Simulation summary

r2SCAN run on Rh3Ir (Cmmm) finished: reflectance (450 nm) = 77 %, reflectance (550 nm) = 82 %, reflectance (633 nm) = 81 %, reflectance (650 nm) = 81 %
r2SCAN run on Ga2Pd4La (P42/mnm, #136) finished: reflectance (450 nm) = 55 %, reflectance (550 nm) = 58 %, reflectance (633 nm) = 60 %, reflectance (650 nm) = 59 %
r2SCAN run on Co2ScSi3 (C2/m, #12) finished: reflectance (450 nm) = 46 %, reflectance (550 nm) = 47 %, reflectance (633 nm) = 47 %, reflectance (650 nm) = 47 %
r2SCAN run on EuYbSn (P63/mmc) finished: reflectance (450 nm) = 46 %, reflectance (550 nm) = 49 %, reflectance (633 nm) = 48 %, reflectance (650 nm) = 48 %
r2SCAN run on hexagonal Pd2Ge finished: reflectance (450 nm) = 54 %, reflectance (550 nm) = 59 %, reflectance (633 nm) = 54 %, reflectance (650 nm) = 53 %
r2SCAN+rVV10 run on Bi4InSr (Cmcm, #63) finished: reflectance (450 nm) = 68 %, reflectance (550 nm) = 69 %, reflectance (633 nm) = 72 %, reflectance (650 nm) = 72 %
r2SCAN+rVV10 run on Bi2Y4N (I4/mmm, #139) finished: reflectance (450 nm) = 35 %, reflectance (550 nm) = 26 %, reflectance (633 nm) = 26 %, reflectance (650 nm) = 28 %
r2SCAN run on Rh4La2Li2B (I4/mmm, #139) finished: reflectance (450 nm) = 53 %, reflectance (550 nm) = 50 %, reflectance (633 nm) = 49 %, reflectance (650 nm) = 49 %
r2SCAN+rVV10 run on La2PI2 (P-3m1, #164) finished: reflectance (450 nm) = 21 %, reflectance (550 nm) = 17 %, reflectance (633 nm) = 18 %, reflectance (650 nm) = 19 %
r2SCAN run on Al8RhCo2 (Immm, #71) finished: reflectance (450 nm) = 51 %, reflectance (550 nm) = 48 %, reflectance (633 nm) = 47 %, reflectance (650 nm) = 47 %
r2SCAN run on Ga4PtBa (Pmma, #51) finished: reflectance (450 nm) = 56 %, reflectance (550 nm) = 54 %, reflectance (633 nm) = 54 %, reflectance (650 nm) = 55 %
r2SCAN run on Ga2IrRuY (I-4m2, #119) finished: reflectance (450 nm) = 44 %, reflectance (550 nm) = 51 %, reflectance (633 nm) = 53 %, reflectance (650 nm) = 53 %
r2SCAN run on Pd5Y4Ca (P4/mmm, #123) finished: reflectance (450 nm) = 36 %, reflectance (550 nm) = 52 %, reflectance (633 nm) = 64 %, reflectance (650 nm) = 65 %
r2SCAN run on Ru2Ir3 (P21/m) finished: reflectance (450 nm) = 72 %, reflectance (550 nm) = 67 %, reflectance (633 nm) = 63 %, reflectance (650 nm) = 64 %
r2SCAN run on RhRuLa2B2N2 (P-4m2, #115) finished: reflectance (450 nm) = 37 %, reflectance (550 nm) = 43 %, reflectance (633 nm) = 47 %, reflectance (650 nm) = 47 %
r2SCAN run on Pt4Rh5Ni (P4/mmm, #123) finished: reflectance (450 nm) = 75 %, reflectance (550 nm) = 77 %, reflectance (633 nm) = 80 %, reflectance (650 nm) = 80 %
r2SCAN run on NbSnS2 (P-6m2, #187) finished: reflectance (450 nm) = 42 %, reflectance (550 nm) = 44 %, reflectance (633 nm) = 47 %, reflectance (650 nm) = 48 %
r2SCAN run on MoNb (Cmmm, #65) finished: reflectance (450 nm) = 61 %, reflectance (550 nm) = 62 %, reflectance (633 nm) = 63 %, reflectance (650 nm) = 63 %
r2SCAN run on BaCuMg2Se4 (Cmcm) finished: reflectance (450 nm) = 17 %, reflectance (550 nm) = 12 %, reflectance (633 nm) = 14 %, reflectance (650 nm) = 14 %
r2SCAN run on Pd3Cu3Au2 (Pmmm) finished: reflectance (450 nm) = 53 %, reflectance (550 nm) = 59 %, reflectance (633 nm) = 63 %, reflectance (650 nm) = 64 %
r2SCAN run on MnPt5Ga (P4/mmm) finished: reflectance (450 nm) = 60 %, reflectance (550 nm) = 60 %, reflectance (633 nm) = 61 %, reflectance (650 nm) = 61 %
r2SCAN run on ZnAgPdSr (R3m, #160) finished: reflectance (450 nm) = 48 %, reflectance (550 nm) = 60 %, reflectance (633 nm) = 67 %, reflectance (650 nm) = 68 %
r2SCAN run on Ga8InMg3 (P3m1, #156) finished: reflectance (450 nm) = 88 %, reflectance (550 nm) = 87 %, reflectance (633 nm) = 85 %, reflectance (650 nm) = 85 %
r2SCAN run on Al4IrRhSc2 (Amm2, #38) finished: reflectance (450 nm) = 45 %, reflectance (550 nm) = 51 %, reflectance (633 nm) = 57 %, reflectance (650 nm) = 57 %
r2SCAN run on Pt9Ag3B5 (P-62m) finished: reflectance (450 nm) = 49 %, reflectance (550 nm) = 55 %, reflectance (633 nm) = 56 %, reflectance (650 nm) = 56 %
r2SCAN+rVV10 run on Sb4S3 (R-3m) finished: reflectance (450 nm) = 54 %, reflectance (550 nm) = 54 %, reflectance (633 nm) = 50 %, reflectance (650 nm) = 49 %
r2SCAN run on WTi5 (P-62m, #189) finished: reflectance (450 nm) = 56 %, reflectance (550 nm) = 60 %, reflectance (633 nm) = 63 %, reflectance (650 nm) = 63 %
r2SCAN run on Pd12Ti3Mg (P4/mmm, #123) finished: reflectance (450 nm) = 61 %, reflectance (550 nm) = 64 %, reflectance (633 nm) = 69 %, reflectance (650 nm) = 69 %
r2SCAN+rVV10 run on CuBa2P2 (C2/m, #12) finished: reflectance (450 nm) = 39 %, reflectance (550 nm) = 35 %, reflectance (633 nm) = 36 %, reflectance (650 nm) = 36 %
r2SCAN run on Sn3InSr4 (Pmm2, #25) finished: reflectance (450 nm) = 46 %, reflectance (550 nm) = 48 %, reflectance (633 nm) = 42 %, reflectance (650 nm) = 41 %
r2SCAN run on In3Ag4 (I4/mmm, #139) finished: reflectance (450 nm) = 78 %, reflectance (550 nm) = 75 %, reflectance (633 nm) = 77 %, reflectance (650 nm) = 77 %
r2SCAN run on Ba4BiSn3O12 (Im-3m) finished: reflectance (450 nm) = 17 %, reflectance (550 nm) = 13 %, reflectance (633 nm) = 15 %, reflectance (650 nm) = 15 %